Calculated properties

Q: What does r2SCAN give for Ba<sub>3</sub>ZnO<sub>4</sub> [R-3c, rhombohedral] (element: O)?
A: The mean O 1s core-level shift due to screening is 1.21 eV.

Task: estimate the r²SCAN + SOC result for ordered GeSe<sub>0.5</sub>S<sub>0.5</sub> [P2<sub>1</sub>/m, monoclinic] (remark: The undoped crystal's own electrons and holes change the coefficient by 10 μV/K or more up to 10¹⁸ per cm³ at 900 K, and the second set's often at heavier doping and lower temperature too. Those values hang on the gap, and on giving electrons and holes the same relaxation time. r2SCAN usually makes a gap too narrow. HSE06 gives these bands a gap of 1.52 eV).
Answer: 600 K thermoelectric power (TEP) without doping -475 μV/K and 900 K thermoelectric power (TEP) without doping -332 μV/K